Simulation summary

With r²SCAN, we obtain for tetragonal Sc<sub>3</sub>Cu<sub>2</sub>In in P4/mmm, no. 123 a reflectance at 450 nm of 41 %, a reflectance at 550 nm of 45 %, a reflectance at 633 nm of 47 % and a reflectance at 650 nm of 47 %.